First-principles data

Ac2InSe4Cl in C2/m; r²SCAN+rVV10; unit-cell volume 438.9 Å³; number of formula units Z 2
BaI₆KLa in No. 43; DFT-r2SCAN; volume of the conventional unit cell 3948 Å³; number of formula units Z 8; volume per atom 54.84 Å³
AsNdORu in No. 129; DFT-PBEsol; conventional cell volume 132.7 Å³; number of atoms in the cell 8
Li₅MgPSi in No. 187; DFT-r2SCAN; unit cell volume 132.7 Å³; number of formula units Z 1; volume per atom 16.59 Å³